First-principles data

* DyNbO6Sr2 (#14), Ti(Nb): r2SCAN with HSE06 band edges (remark: further charges may be stable) zero-phonon transition energy for electron capture by the q = 0 defect 3.65 eV, lattice relaxation energy for electron capture by the 0 charge state 1.21 eV, avg. phonon energy (e⁻ capture at q = 0) 54 meV, lower bound on the electron–phonon coupling strength (Huang–Rhys S) for electron capture at defect charge 0 22.3, classical barrier for electron capture by multiphonon emission at a center of charge 0 1.23 eV, emission peak energy for radiative electron capture in charge state 0 2.44 eV
* K2O3Pu (#12): r2SCAN shifted to the HSE06 gap refractive index in the long-wavelength limit 1.90, electronic dielectric constant 3.59, index of refraction n for 589 nm light 1.97, Δn (long-wavelength limit) 0.194, Δn at 589 nm 0.273, constringence 11
* BHf3N5 (#167): r2SCAN formation enthalpy -1.6 eV atom⁻¹
* VB (111)/AuSn (10-10) interface, lattice match 2: r2SCAN+rVV10 ideal work of separation 2.14 J/m², minimum distance across the interface d_min 2.16 Å, contact potential 0.394 eV
* FeMg2O6Ta (#146), evaluated at temperature T = 600 K: r2SCAN+U median heat-carrier MFP 28 nm, median velocity of the phonons responsible for heat conduction 3.8 km s⁻¹, median heat-carrier lifetime 6.6 ps
* GaPtZr (#190), Ga/Pt site exchange, charge: 0: r2SCAN energy cost of swapping two nearby atoms 1.19 eV
* sevenfold CoSi2(001)/Si(001) interface with Sb substituted for Si, sheet concentration of 1.69×10¹⁴ atoms/cm²: r2SCAN (remark: a nearly equal site gives another shift; an idealized interface; this method failed its lab check) electron barrier change due to interface doping, ΦBn(doped) − ΦBn(clean) -0.05 eV
* monazite-type O4PY, evaluated at temperature T = 600 K: r2SCAN ω at 50% κph accumulation (100 nm grains) 85 cm-1, ω at 90% κph accumulation (100 nm grains) 558 cm-1
* Bi4GeTe7 (0001) surface (#164): the study of adsorption in HSE06 (starting from r2SCAN+D4's structures) HSE06 adsorption energy of CO -0.04 eV
* Mn3O8Sn (#186): HSE06 calculated direct band gap 3.38 eV, calculated SOC-corrected band gap 3.35 eV
* Mg2Pb5S4Se3 (#160), neutral V(S) (site 3 of 4), 42-atom simulation cell: r2SCAN calculated widest gap in the density of states around EF 0.583 eV, calculated E_LUMO − E_HOMO 0.583 eV
* Ni4ScSi (#65): r2SCAN average volume per atom 12 Å³/atom
* HfN3TiV (#156): r2SCAN (remark: without LO-TO splitting) maximum zone-center phonon frequency (no LO-TO splitting) 578 cm-1
* FeCo4Zn2 (Cmmm): r2SCAN resistivity × MFP, worst axis 15.1 ×10⁻¹⁶ Ω m², degree of spin polarization of the current 76 %
* CuO15V6 (#2): r2SCAN magnetization M 0.0 μ_B/atom
* InNb3Ta (#12): r2SCAN principal component of the electric field gradient at the tantalum site 18.4 ×10²¹ V/m², electric field gradient asymmetry η at the tantalum nucleus 0.64, Ta quadrupolar coupling constant CQ (absolute value) 1407 MHz, Ta NQR frequency ν_NQR (highest line) 289 MHz
* F6LiNaPd2 (#146): r2SCAN distance between the nearest lithium and fluorine atoms 2.00 Å, distance between the nearest palladium and fluorine atoms 2.15 Å, distance between the nearest sodium and fluorine atoms 2.19 Å
* IrNi3V (#8): r2SCAN V 3d electron count per atom (filled states) 3.9, occupied V 3d band centre relative to EF -2.46 eV, Ni 3d electron count per atom (filled states) 8.8, occupied Ni 3d band centre relative to EF -2.22 eV, Ir 5d electron count per atom (filled states) 8.0, occupied Ir 5d band centre relative to EF -3.75 eV
* Zn4Se3Te (R3m): PET-OMat-S (machine-learned potential) average volume per atom 25 Å³/atom
* Nb2S3Se3V (#156), constrained to the TaNb2S3Se3 lattice: r2SCAN+SOC density of states within about 0.2 eV of the Fermi energy 0.609 states/eV per atom, highest spin moment of any atom 1.353 μB, largest orbital moment magnitude on any atom 0.023 μB
* Be2O7V2 (#15): r2SCAN shifted to the HSE06 gap photon energy at which the direct absorption coefficient reaches 1 μm⁻¹ 4.44 eV, calculated offset of the absorption onset above the band gap 0.05 eV, photon energy at which the direct absorption coefficient reaches 10 μm⁻¹ 4.54 eV, absorption coefficient at 589 nm from direct transitions 0.00 per μm, ideal solar cell efficiency for a 0.5 μm thick absorber with direct absorption only 0.0 %
* Fm-3m ZrC(100) on Fm-3m Cs2ZrCl6(100): r2SCAN+rVV10 (remark: this method failed a lab check: work of separation) ideal work of separation 0.239 J/m²
* B1 BrLi: r2SCAN+rVV10 formation enthalpy -1.7 eV atom⁻¹ [experimental value: formation enthalpy -350.52 kJ/mol (298 K)]
* AgPtSn2Sr2 (#26): r2SCAN CIELAB lightness L* 71, CIELAB red-green coordinate a* -5, CIELAB b* (+ yellow, − blue) -5, C* (CIELAB color) 7